First-principles data

Q: What does PET-OMat-S+D3(BJ) (machine-learned potential) give for GaAl<sub>6</sub>P<sub>7</sub> (gallium aluminum phosphide) (I-4m2)?
A: The unit-cell volume (Z = 2) is 566.9 Å³.

Q: What does DFT-r2SCAN give for Nb<sub>11</sub>VB<sub>23</sub>H (P1)?
A: The unit cell volume is 327.6 Å³, the number of formula units Z is 1 and the volume per atom is 9.100 Å³.

Task: estimate the DFT-r2SCAN result for La32AsN31 (Pm-3m).
Answer: unit cell volume (64 atoms) 1215 Å³

Task: estimate the r2SCAN+rVV10 result for intermetallic Ba<sub>2</sub>SrCaBi<sub>2</sub> (P-4m2).
Answer: unit cell volume 242.3 Å³, number of formula units Z 1 and volume per atom 40.38 Å³

Task: estimate the DFT-PBEsol result for Sb<sub>4</sub>SiSe<sub>8</sub> (F-43m).
Answer: unit-cell volume 1480 Å³, number of formula units Z 4 and volume per atom 28.47 Å³

Q: What does r2SCAN+D3(BJ) give for C<sub>3</sub>H<sub>7</sub>AsO<sub>2</sub> (P-1)?
A: The unit cell volume is 275.3 Å³ and the number of atoms in the cell is 26.

Q: What does MACE-MPA-0 (machine-learned potential) give for intermetallic Zr<sub>4</sub>TiGa (P4/mmm) (remark: doubtful: it relaxed to a cell whose proportions differ from the given one's by over 8%)?
A: The cell volume (6 atoms) is 125.4 Å³ and the volume per atom is 20.90 Å³.

Q: What does optB88-vdW give for RuPd2O6 (P-31m)?
A: The cell volume V (Z = 1) is 104.3 Å³.

Q: What does r2SCAN+rVV10 give for MnC6S (Amm2)?
A: The unit-cell volume (Z = 2) is 214.4 Å³ and the volume per atom is 13.40 Å³.

Task: estimate the DFT-r2SCAN result for intermetallic Mo<sub>2</sub>WAl<sub>9</sub> (Fmmm).
Answer: cell volume (Z = 4) 717.2 Å³

Q: What does DFT-HSE06 give for TaRu<sub>2</sub>Ge (tantalum ruthenium germanide) (Fm-3m)?
A: The unit-cell volume is 231.5 Å³, the number of formula units Z is 4 and the volume per atom is 14.47 Å³.

Task: estimate the HSEsol result for Fe<sub>4</sub>O<sub>5</sub> (iron oxide) (Cmcm).
Answer: unit cell volume 344.5 Å³ and number of formula units Z 4

Task: estimate the MACE-MPA-0 (machine-learned potential) result for TiTaNbC<sub>3</sub> (titanium tantalum niobium carbide) (Imm2).
Answer: cell volume V (Z = 2) 130.9 Å³

Q: What does DFT-PBE give for RuSi (F-43m)?
A: The unit cell volume (8 atoms) is 150.2 Å³.

Task: estimate the DFT-PBEsol result for KCd2InSe4 (I-42m) (remark: doubtful: it relaxed to a cell whose proportions differ from the given one's by over 8%).
Answer: volume of the conventional unit cell (16 atoms) 491.1 Å³ and volume per atom 30.69 Å³

Q: What does DFT-r2SCAN give for TiSn<sub>3</sub>Te<sub>8</sub> (titanium tin telluride) (R-3m)?
A: The cell volume V (hexagonal axes, 36 atoms) is 1178 Å³.